PET-MAD-S 1.6 (machine-learned potential) gives PbGe (F-43m) a volume of the unit cell (Z = 4) of 258.2 Å³ and a volume per atom of 32.28 Å³.
PET-MAD-S 1.6 (machine-learned potential) gives AgCu$_5$Pt$_4$ (P4/mmm) a volume of the unit cell (Z = 1) of 136.9 Å³.